{"compound": "CaCo2SiGa", "space_group": "I4mm, tetragonal", "system": "constrained to the CaCo2SiSb lattice", "method": "MACE-MPA-0 (machine-learned potential)", "lowest optical phonon at the zone centre (negative if imaginary) [cm⁻¹]": 130.9}
{"compound": "Ta3As", "space_group": "Pm-3n, cubic", "method": "HSE06", "remark": "doubtful", "lowest optical phonon at the zone centre (negative if imaginary) [cm⁻¹]": 69.80}
{"compound": "HfZr2Pd", "space_group": "P4/mmm, tetragonal", "method": "BEEF-vdW", "lowest optical phonon at the zone centre (negative if imaginary) [cm⁻¹]": 90.55}
{"compound": "HgZnS2", "space_group": "Pna21, orthorhombic", "system": "+2% biaxial strain parallel to (001)", "method": "Stillinger-Weber (force field)", "lowest optical phonon at the zone centre (negative if imaginary) [cm⁻¹]": 56.71}